Calculations on Mg5TiAu6 [Immm] with DFT (r2SCAN) yield an electronic density of states N(EF) with SO coupling of 0.41 per eV per atom.
Calculations on bismuth tetroxide (BiO2) [P42/mnm, no. 136] with DFT (r2SCAN) yield an electronic density of states N(EF) with SO coupling of 0.35 per eV per atom.
Calculations on BaMg2Au4Zn [R-3m, no. 166] with DFT (r2SCAN) yield an electronic density of states N(EF) with SO coupling of 0.39 per eV per atom.
Calculations on Ca2Ir3O9 [Im-3, no. 204] with DFT (r2SCAN) yield an electronic density of states N(EF) with SO coupling of 0.51 per eV per atom and a spin-orbit-corrected cohesive energy E_coh of 5.07 eV atom⁻¹.